Computed values

Task: estimate the r2SCAN meta-GGA result for Ce8Gd2O19 (space group P-4m2).
Answer: electrons per atom (filled shells, Gd 4f) 7.1, band centre from the valence band top (filled shells, Gd 4f) -2.20 eV, electrons per atom (filled shells, O 2p) 4.7 and band centre from the valence band top (filled shells, O 2p) -1.70 eV

Task: estimate the PBE0+SOC result for Ba<sub>3</sub>MoO<sub>6</sub> (space group C2/m).
Answer: calculated smallest direct gap 4.471 eV